DFT results

r²SCAN run on hexagonal AuCs3F8 in No. 186 finished: unit cell volume = 510.0 Å³, number of formula units Z = 2
r²SCAN run on orthorhombic AlGa3Y2 in No. 69 finished: unit cell volume = 1015 Å³, number of formula units Z = 8
HSE run on tetragonal GaMgPd4Y6 in No. 139 finished: cell volume = 546.5 Å³, number of atoms in the cell = 24
DFT-LDA run on monoclinic Hg2Zn3MgS5Se in No. 8 finished: unit cell volume (24 atoms) = 519.4 Å³
Stillinger-Weber (force field) run on orthorhombic HgZn2Te3 in No. 24 finished: volume of the conventional unit cell = 683.1 Å³, number of atoms in the cell = 24, volume per atom = 28.46 Å³
r²SCAN run on orthorhombic Ni2FeB in No. 62 finished: unit cell volume (16 atoms) = 152.5 Å³
GGA-PBEsol run on orthorhombic Ta2HfV2C5 in No. 71 finished: unit cell volume = 207.2 Å³, number of formula units Z = 2
GGA-PBEsol run on orthorhombic RuInO3 in No. 62 finished: volume of the conventional unit cell = 220.7 Å³, number of atoms in the cell = 20, volume per atom = 11.03 Å³
r²SCAN run on monoclinic BiLiSrTe3 in No. 11 finished: cell volume (Z = 2) = 399.1 Å³
r²SCAN run on AuCu3-type UGe3 finished: unit-cell volume = 75.88 Å³, number of formula units Z = 1, volume per atom = 18.97 Å³
r²SCAN run on orthorhombic IrScTe3 in No. 29 finished: unit cell volume = 515.2 Å³, number of atoms in the cell = 20
MACE-MPA-0 (machine-learned potential) run on CrAgNi2 in F222 finished: unit cell volume = 215.2 Å³, number of atoms in the cell = 16
r²SCAN run on orthorhombic AgKO2 in No. 47 finished: conventional cell volume (4 atoms) = 62.68 Å³
vdW-DF3-opt2 run on monoclinic Zn3NCl2I in No. 6 finished: volume of the unit cell (Z = 1) = 149.8 Å³, volume per atom = 21.39 Å³
SevenNet-0+D3(BJ) (machine-learned potential) run on monoclinic Y2O3 in C2/m finished: volume of the conventional unit cell (30 atoms) = 415.5 Å³, volume per atom = 13.85 Å³
r²SCAN run on hexagonal In3Zr5Se in No. 193 finished: unit cell volume = 396.0 Å³, number of atoms in the cell = 18
MACE-MPA-0 (machine-learned potential) run on tetragonal Al3ZnLa in No. 119 finished: unit-cell volume (Z = 2) = 205.8 Å³
mBEEF run on hafnon (hafnium silicate) finished: cell volume V (24 atoms) = 255.2 Å³
r2SCAN+U+rVV10 run on rhombohedral Mn4NCl5 in No. 146 finished: unit-cell volume (hexagonal axes, Z = 3) = 610.5 Å³, volume per atom = 20.35 Å³
r²SCAN run on Sr2V2AsO3 in P4/nmm finished: unit cell volume (16 atoms) = 245.0 Å³
r2SCAN+SOC run on orthorhombic Zr2NbC in No. 63 finished: cell volume (16 atoms) = 268.0 Å³
GGA-PBEsol run on tetragonal ZnFe2Y3 in No. 123 finished: unit cell volume = 118.2 Å³, number of atoms in the cell = 6
HSE03 run on orthorhombic PtNiZn2Y2Ge4 in No. 21 finished: unit-cell volume = 348.9 Å³, number of atoms in the cell = 20
GGA-PBEsol run on monoclinic NbTaAs2P2 in No. 8 finished: unit-cell volume (24 atoms) = 399.5 Å³